Simulation summary

Au$_{3}$MnZn$_{4}$ (C2/m, No. 12) | r²SCAN | ΔE$_{f}$ -0.2 eV atom⁻¹
CsSbZn (R3m, No. 160) | r²SCAN | ΔE$_{f}$ -0.4 eV atom⁻¹
CaHgBr2 (R-3m) | MS-PBEl (remark: doubtful: it includes the strain energy of another functional's geometry) | ΔE$_{f}$ -1.5 eV atom⁻¹
As$_{4}$In$_{7}$PSb$_{2}$ (R3m, No. 160) | GGA-PBEsol | ΔE$_{f}$ -0.1 eV atom⁻¹
Cr$_{9}$MoW$_{3}$ (R3m, No. 160) | HSE | ΔE$_{f}$ 0.9 eV atom⁻¹
K5TeO6 (C2/m) | r²SCAN | ΔE$_{f}$ -1.5 eV atom⁻¹
Br$_{4}$CuLi$_{2}$ (C2/m, No. 12) | r²SCAN | ΔE$_{f}$ -1.2 eV atom⁻¹
Al$_{2}$O$_{5}$Yb$_{2}$ (Pnma, No. 62) | r²SCAN | ΔE$_{f}$ -3.2 eV atom⁻¹
Cu$_{2}$O$_{4}$W (I4$_{1}$/a, No. 88) | r²SCAN | ΔE$_{f}$ -1.4 eV atom⁻¹
CuO$_{2}$Pd (P2/m, No. 10) | r²SCAN+U | ΔE$_{f}$ -0.7 eV atom⁻¹
CNZr$_{4}$ (I4$_{1}$md, No. 109) | r²SCAN | ΔE$_{f}$ -1.0 eV atom⁻¹
Al6B (R-3) | r²SCAN | ΔE$_{f}$ 0.2 eV atom⁻¹
GaO$_{6}$Y$_{3}$ (Cmc2$_{1}$, No. 36) | r²SCAN | ΔE$_{f}$ -3.5 eV atom⁻¹
ordered Si$_{0.5}$Ge$_{0.25}$Sn$_{0.25}$ (P3m1, No. 156) | r²SCAN+SOC | ΔE$_{f}$ 0.1 eV atom⁻¹
Sc5MgIr6 (Immm) | r²SCAN | ΔE$_{f}$ -1.0 eV atom⁻¹
Cl$_{6}$Ga$_{2}$Mg (C2/c, No. 15) | r²SCAN+rVV10 | ΔE$_{f}$ -1.5 eV atom⁻¹
C$_{6}$Ta$_{3}$Ti$_{2}$W (P-3m1, No. 164) | r²SCAN+rVV10 | ΔE$_{f}$ -0.7 eV atom⁻¹
As$_{4}$Ba$_{2}$Ir$_{3}$ (Fmmm, No. 69) | r²SCAN | ΔE$_{f}$ -0.7 eV atom⁻¹
AlRu$_{4}$Ti$_{5}$ (P4/mmm, No. 123) | SCAN+rVV10 (remark: doubtful: it includes the strain energy of another functional's geometry) | ΔE$_{f}$ -0.8 eV atom⁻¹
Co$_{4}$CuIn (F-43m, No. 216) | MACE-MPA-0 (machine-learned potential) | ΔE$_{f}$ 0.2 eV atom⁻¹
Cs$_{2}$F$_{6}$NaTi (C2/m, No. 12) | r²SCAN+U | ΔE$_{f}$ -3.4 eV atom⁻¹
As$_{2}$F$_{2}$OSr$_{2}$Ti$_{2}$ (I4/mmm, No. 139) | SevenNet-0 (machine-learned potential) | ΔE$_{f}$ -2.4 eV atom⁻¹
Ge$_{2}$Sc$_{5}$Se$_{2}$ (Cmce, No. 64) | r²SCAN | ΔE$_{f}$ -1.3 eV atom⁻¹
Ag$_{5}$RhY$_{6}$ (Cmmm, No. 65) | r²SCAN | ΔE$_{f}$ -0.4 eV atom⁻¹